{"formula": "NbPtZn intermetallic", "sg": "#187", "xc": "GGA-PBEsol", "volume of the unit cell [Å³]": 45.27, "number of atoms in the cell": 3}
{"formula": "Nb3Co4As4 (niobium cobalt arsenide)", "sg": "#35", "xc": "r2SCAN meta-GGA", "volume of the unit cell (Z = 2) [Å³]": 355.1, "volume per atom [Å³]": 16.14}
{"formula": "LaYGeI2", "sg": "#160", "xc": "PBE+D3(BJ)", "volume of the unit cell (hexagonal axes, Z = 3) [Å³]": 510.6}
{"formula": "CaTiF5 (calcium titanium fluoride)", "sg": "#15", "xc": "r2SCAN+rVV10", "volume of the unit cell [Å³]": 412.5, "number of atoms in the cell": 28, "volume per atom [Å³]": 14.73}
{"formula": "Ti2TaWN2", "sg": "P4mm", "xc": "GGA-PBE", "volume of the unit cell (6 atoms) [Å³]": 74.90}
{"formula": "ScRhCoSi2", "sg": "I-4m2", "xc": "r2SCAN meta-GGA", "volume of the unit cell (Z = 2) [Å³]": 144.7}
{"formula": "Mg4Co3Al2Sn3O16", "sg": "#8", "xc": "r2SCAN+U", "volume of the unit cell (Z = 2) [Å³]": 626.1}
{"formula": "Zn3V2O8", "sg": "Cmce", "xc": "GGA-PBEsol", "volume of the unit cell (52 atoms) [Å³]": 573.3}
{"formula": "Rb(AsF3)(BF4)", "sg": "#146", "xc": "r2SCAN meta-GGA", "volume of the unit cell (hexagonal axes, Z = 3) [Å³]": 492.0}
{"formula": "C7H9NO3", "sg": "P21/c", "xc": "r2SCAN+rVV10", "volume of the unit cell [Å³]": 721.6, "number of atoms in the cell": 80, "volume per atom [Å³]": 9.020}
{"formula": "SrEuSe2 (strontium europium selenide)", "sg": "#166", "xc": "r2SCAN+rVV10", "volume of the unit cell (hexagonal axes) [Å³]": 352.2, "number of formula units Z": 3, "volume per atom [Å³]": 29.35}
{"formula": "RbAlF4 (rubidium aluminum fluoride)", "sg": "#59", "xc": "r2SCAN meta-GGA", "volume of the unit cell (Z = 4) [Å³]": 326.0}
{"formula": "In4AlP3Sb2", "sg": "#44", "xc": "r2SCAN meta-GGA", "volume of the unit cell [Å³]": 561.9, "number of formula units Z": 2}
{"formula": "GdYGa18B4N24", "sg": "#1", "xc": "r2SCAN meta-GGA", "volume of the unit cell [Å³]": 516.0, "number of atoms in the cell": 48, "volume per atom [Å³]": 10.75}
{"formula": "BaCu4O5 (barium copper oxide)", "sg": "#139", "xc": "r2SCAN meta-GGA", "volume of the unit cell (20 atoms) [Å³]": 286.6}
{"formula": "BaNi2Al2", "sg": "C2/m", "xc": "r2SCAN meta-GGA", "volume of the unit cell [Å³]": 215.9, "number of formula units Z": 2}
{"formula": "Zr8C2SO", "sg": "#12", "xc": "r2SCAN meta-GGA", "volume of the unit cell [Å³]": 426.0, "number of atoms in the cell": 24}
{"formula": "In2BPAs2", "sg": "#119", "xc": "GGA-PBE", "volume of the unit cell (Z = 2) [Å³]": 271.9}
{"formula": "NiAg4Al5", "sg": "P3m1", "xc": "GGA-PBEsol", "volume of the unit cell [Å³]": 154.8, "number of formula units Z": 1}
{"formula": "NiAg2Al5 intermetallic", "sg": "#25", "xc": "EAM (force field)", "remark": "doubtful: it relaxed to a cell whose proportions differ from the given one's by over 8%", "volume of the unit cell [Å³]": 128.9, "number of atoms in the cell": 8, "volume per atom [Å³]": 16.11}
{"formula": "Ba2InNbO6 (barium indium niobium oxide)", "sg": "#225", "xc": "GGA-PBEsol", "volume of the unit cell [Å³]": 565.3, "number of formula units Z": 4}
{"formula": "NaRhSe2 (sodium rhodium selenide)", "sg": "#166", "xc": "HSE06 hybrid DFT", "volume of the unit cell (hexagonal axes) [Å³]": 243.7, "number of atoms in the cell": 12}
{"formula": "Zn4STe3", "sg": "#156", "xc": "PBEsol+D3(BJ)", "volume of the unit cell [Å³]": 197.5, "number of formula units Z": 1}
{"formula": "InGaBi2", "sg": "Pmm2", "xc": "GGA-PBEsol", "volume of the unit cell [Å³]": 138.3, "number of atoms in the cell": 4}